When InTeBr (space group P2$_{1}$/c, #14) is calculated with r2SCAN+rVV10, the root-mean-square displacement of indium atoms along a at 298 K is 0.185 Å, the rms displacement of In along the b axis at 298 K is 0.132 Å, the u$_{rms}$ of In along c at 298 K is 0.140 Å, the root-mean-square displacement of tellurium atoms along a at 298 K is 0.154 Å, the rms displacement of Te along the b axis at 298 K is 0.144 Å and the u$_{rms}$ of Te along c at 298 K is 0.139 Å.
We ran r2SCAN+rVV10 on KTbGeS$_{4}$ (space group P2$_{1}$, #4) and found that its root-mean-square displacement of potassium atoms along a at 298 K is 0.174 Å, its rms displacement of K along the b axis at 298 K is 0.181 Å, its u$_{rms}$ of K along c at 298 K is 0.126 Å, its root-mean-square displacement of terbium atoms along a at 298 K is 0.093 Å, its rms displacement of Tb along the b axis at 298 K is 0.103 Å and its u$_{rms}$ of Tb along c at 298 K is 0.108 Å.
When Cd$_{2}$(SO$_{4}$)(OH)$_{2}$ (space group C2/c, #15) is calculated with r²SCAN, the root-mean-square displacement of cadmium atoms along a at 298 K is 0.114 Å, the rms displacement of Cd along the b axis at 298 K is 0.097 Å, the u$_{rms}$ of Cd along c at 298 K is 0.097 Å, the root-mean-square displacement of hydrogen atoms along a at 298 K is 0.153 Å, the rms displacement of H along the b axis at 298 K is 0.180 Å and the u$_{rms}$ of H along c at 298 K is 0.195 Å.
When La$_{3}$InO$_{6}$ (space group Cmc2$_{1}$, #36) is calculated with r²SCAN, the root-mean-square displacement of oxygen atoms along a at 298 K is 0.096 Å, the rms displacement of O along the b axis at 298 K is 0.090 Å and the u$_{rms}$ of O along c at 298 K is 0.087 Å.
When BaSrGeO$_{4}$ (space group P2$_{1}$2$_{1}$2$_{1}$, #19) is calculated with r²SCAN, the root-mean-square displacement of barium atoms along a at 298 K is 0.098 Å, the rms displacement of Ba along the b axis at 298 K is 0.086 Å, the u$_{rms}$ of Ba along c at 298 K is 0.097 Å, the root-mean-square displacement of strontium atoms along a at 298 K is 0.084 Å, the rms displacement of Sr along the b axis at 298 K is 0.084 Å and the u$_{rms}$ of Sr along c at 298 K is 0.081 Å.
We ran r²SCAN on RbBS$_{3}$ (space group P2$_{1}$/c, #14) and found that its root-mean-square displacement of sulfur atoms along a at 298 K is 0.143 Å, its rms displacement of S along the b axis at 298 K is 0.138 Å and its u$_{rms}$ of S along c at 298 K is 0.122 Å.
We ran r²SCAN on Ba$_{2}$WO$_{3}$F$_{4}$ (space group Cc, #9) and found that its root-mean-square displacement of oxygen atoms along a at 298 K is 0.112 Å, its rms displacement of O along the b axis at 298 K is 0.107 Å, its u$_{rms}$ of O along c at 298 K is 0.107 Å, its root-mean-square displacement of fluorine atoms along a at 298 K is 0.127 Å, its rms displacement of F along the b axis at 298 K is 0.116 Å and its u$_{rms}$ of F along c at 298 K is 0.121 Å.
We ran r²SCAN on BaGa4 (space group I4/mmm) and found that its u$_{rms}$ of Ba along c at 298 K is 0.105 Å, its rms thermal displacement of Ba atoms normal to the c axis at 298 K is 0.089 Å, its u$_{rms}$ of Ga along c at 298 K is 0.095 Å and its rms thermal displacement of Ga atoms normal to the c axis at 298 K is 0.106 Å.
When MgMn$_{2}$(PO$_{4}$)$_{2}$ (space group P$\bar{1}$, #2) is calculated with r2SCAN+U, the root-mean-square displacement of magnesium atoms along a at 298 K is 0.081 Å, the rms displacement of Mg along the b axis at 298 K is 0.091 Å, the u$_{rms}$ of Mg along c at 298 K is 0.112 Å, the root-mean-square displacement of manganese atoms along a at 298 K is 0.099 Å, the rms displacement of Mn along the b axis at 298 K is 0.089 Å and the u$_{rms}$ of Mn along c at 298 K is 0.079 Å.
We ran r²SCAN on Li5GaO4 (space group Pbca) and found that its root-mean-square displacement of oxygen atoms along a at 298 K is 0.080 Å, its rms displacement of O along the b axis at 298 K is 0.080 Å and its u$_{rms}$ of O along c at 298 K is 0.081 Å.
We ran r2SCAN+U on MnAuO$_{3}$ (space group P2$_{1}$/m, #11) and found that its root-mean-square displacement of manganese atoms along a at 298 K is 0.079 Å, its rms displacement of Mn along the b axis at 298 K is 0.063 Å, its u$_{rms}$ of Mn along c at 298 K is 0.074 Å, its root-mean-square displacement of gold atoms along a at 298 K is 0.073 Å, its rms displacement of Au along the b axis at 298 K is 0.059 Å and its u$_{rms}$ of Au along c at 298 K is 0.071 Å.
When Cd4Te3S (space group Pmn21) is calculated with r2SCAN+rVV10, the root-mean-square displacement of sulfur atoms along a at 298 K is 0.128 Å, the rms displacement of S along the b axis at 298 K is 0.130 Å and the u$_{rms}$ of S along c at 298 K is 0.130 Å.
When SrCa$_{2}$SnSe$_{4}$ (space group P2/m, #10) is calculated with r2SCAN+rVV10, the root-mean-square displacement of strontium atoms along a at 298 K is 0.103 Å, the rms displacement of Sr along the b axis at 298 K is 0.093 Å, the u$_{rms}$ of Sr along c at 298 K is 0.097 Å, the root-mean-square displacement of calcium atoms along a at 298 K is 0.102 Å, the rms displacement of Ca along the b axis at 298 K is 0.099 Å and the u$_{rms}$ of Ca along c at 298 K is 0.102 Å.
We ran r²SCAN on γ-C2S (space group Pnma, #62) and found that its root-mean-square displacement of oxygen atoms along a at 298 K is 0.088 Å, its rms displacement of O along the b axis at 298 K is 0.083 Å and its u$_{rms}$ of O along c at 298 K is 0.079 Å.
We ran r²SCAN on CaCuN (space group P4$_{2}$/mmc, #131) and found that its u$_{rms}$ of Ca along c at 298 K is 0.078 Å, its rms thermal displacement of Ca atoms normal to the c axis at 298 K is 0.082 Å, its u$_{rms}$ of Cu along c at 298 K is 0.111 Å, its rms thermal displacement of Cu atoms normal to the c axis at 298 K is 0.081 Å, its u$_{rms}$ of N along c at 298 K is 0.104 Å and its rms thermal displacement of N atoms normal to the c axis at 298 K is 0.082 Å.
We ran r²SCAN on Sr$_{2}$Ca$_{2}$P$_{2}$O (space group I4/mmm, #139) and found that its u$_{rms}$ of O along c at 298 K is 0.114 Å and its rms thermal displacement of O atoms normal to the c axis at 298 K is 0.073 Å.
We ran r²SCAN on SrIn$_{2}$ (space group P6$_{3}$/mmc, #194) and found that its u$_{rms}$ of Sr along c at 298 K is 0.103 Å, its rms thermal displacement of Sr atoms normal to the c axis at 298 K is 0.110 Å, its u$_{rms}$ of In along c at 298 K is 0.116 Å and its rms thermal displacement of In atoms normal to the c axis at 298 K is 0.097 Å.
When CaMg(TeO$_{3}$)$_{2}$ (space group C2/c, #15) is calculated with r²SCAN, the root-mean-square displacement of calcium atoms along a at 298 K is 0.097 Å, the rms displacement of Ca along the b axis at 298 K is 0.093 Å, the u$_{rms}$ of Ca along c at 298 K is 0.111 Å, the root-mean-square displacement of magnesium atoms along a at 298 K is 0.133 Å, the rms displacement of Mg along the b axis at 298 K is 0.100 Å and the u$_{rms}$ of Mg along c at 298 K is 0.113 Å.
When Cu2HfTe3 (space group C2/m) is calculated with r²SCAN, the root-mean-square displacement of tellurium atoms along a at 298 K is 0.096 Å, the rms displacement of Te along the b axis at 298 K is 0.095 Å and the u$_{rms}$ of Te along c at 298 K is 0.093 Å.
When Mn$_{3}$AlB$_{4}$ (space group Pmmm, #47) is calculated with r²SCAN, the root-mean-square displacement of manganese atoms along a at 298 K is 0.059 Å, the rms displacement of Mn along the b axis at 298 K is 0.057 Å, the u$_{rms}$ of Mn along c at 298 K is 0.058 Å, the root-mean-square displacement of aluminum atoms along a at 298 K is 0.072 Å, the rms displacement of Al along the b axis at 298 K is 0.071 Å and the u$_{rms}$ of Al along c at 298 K is 0.056 Å.
We ran r²SCAN on Li$_{5}$NbO$_{5}$ (space group C2/c, #15) and found that its root-mean-square displacement of lithium atoms along a at 298 K is 0.106 Å, its rms displacement of Li along the b axis at 298 K is 0.117 Å, its u$_{rms}$ of Li along c at 298 K is 0.106 Å, its root-mean-square displacement of niobium atoms along a at 298 K is 0.066 Å, its rms displacement of Nb along the b axis at 298 K is 0.066 Å and its u$_{rms}$ of Nb along c at 298 K is 0.066 Å.
We ran r²SCAN on La2SiO5 (space group P21/c) and found that its root-mean-square displacement of lanthanum atoms along a at 298 K is 0.074 Å, its rms displacement of La along the b axis at 298 K is 0.080 Å, its u$_{rms}$ of La along c at 298 K is 0.065 Å, its root-mean-square displacement of silicon atoms along a at 298 K is 0.065 Å, its rms displacement of Si along the b axis at 298 K is 0.078 Å and its u$_{rms}$ of Si along c at 298 K is 0.067 Å.
When K$_{5}$AuO$_{2}$I$_{2}$ (space group Pbam, #55) is calculated with r2SCAN+rVV10, the root-mean-square displacement of oxygen atoms along a at 298 K is 0.118 Å, the rms displacement of O along the b axis at 298 K is 0.113 Å, the u$_{rms}$ of O along c at 298 K is 0.125 Å, the root-mean-square displacement of iodine atoms along a at 298 K is 0.136 Å, the rms displacement of I along the b axis at 298 K is 0.133 Å and the u$_{rms}$ of I along c at 298 K is 0.132 Å.
When Gd$_{4}$Hf$_{3}$O$_{12}$ (space group P$\bar{1}$, #2) is calculated with r²SCAN, the root-mean-square displacement of gadolinium atoms along a at 298 K is 0.065 Å, the rms displacement of Gd along the b axis at 298 K is 0.059 Å, the u$_{rms}$ of Gd along c at 298 K is 0.063 Å, the root-mean-square displacement of hafnium atoms along a at 298 K is 0.056 Å, the rms displacement of Hf along the b axis at 298 K is 0.056 Å and the u$_{rms}$ of Hf along c at 298 K is 0.063 Å.